Calculated properties

crystal & space group & theory & computed minimum direct band gap [eV] & computed E$_{gap}$ with SO coupling [eV] \\
\hline
Y$_{6}$Al$_{2}$SiS$_{14}$ & P3 & HSE & 3.59 & 3.38 \\